Simulation summary

Formula; Symmetry; System; expt.; Method; Result
TiSi; P-6m2; -; -; r²SCAN; volume 18.0 Å3/atom
ordered Ge0.5SiSn0.5C; #119; -; -; PET-OMAD-S (machine-learned potential); volume 15.3 Å3/atom
MoAlB MAB phase; -; -; band gap 0 eV (metallic, no gap); r²SCAN; theoretical VBM–CBM gap 0.00 eV
Hf3Ge3N8; #44; C atom occupying a N lattice site (next to 2 Ge and 2 Hf), 12.5% C doping; -; r²SCAN; "net μ_spin per cell 1 μB; largest atomic spin magnetic moment 0.382 μB"
UTiO5(100) surface; #57; -; -; HSE06, with the vacuum from r2SCAN+rVV10; "surface ionization potential from the HSE06 hybrid functional 8.78 eV; surface HSE06 electron affinity 6.04 eV"
nickel ditelluride; #205; -; NiTe2 (P-3m1): formation enthalpy -21 kcal/mol, or -0.304 eV/atom (298 K); GGA-PBEsol; ΔEf -0.23 eV atom⁻¹
K2Y2S3O; #6; -; -; r²SCAN; harmonic mean of the directional hole effective masses 0.712 m_e
Cs2KLuF6; Fm-3m; -; -; r2SCAN+rVV10; "mass density 4.93 g cm⁻³; energy above the convex hull of competing phases -20 meV/atom; cohesive energy (E_coh) 4.87 eV atom⁻¹"